Calculated properties

- La₂Zn₄GaSi₃ (space group P-4m2, No. 115): r2SCAN 5d-projected local density of states at the Fermi level per eV per lanthanum atom 0.36, 4f-projected local density of states at the Fermi level per eV per lanthanum atom 0.093, 3d-projected local density of states at the Fermi level per eV per zinc atom 0.008, 4s-projected local density of states at the Fermi level per eV per gallium atom 0.044, 4p-projected local density of states at the Fermi level per eV per gallium atom 0.24, 3p-projected local density of states at the Fermi level per eV per silicon atom 0.12
- Y₂Ga (space group Pnma, No. 62): r2SCAN 4d-projected local density of states at the Fermi level per eV per yttrium atom 0.78, 4s-projected local density of states at the Fermi level per eV per gallium atom 0.015, 4p-projected local density of states at the Fermi level per eV per gallium atom 0.34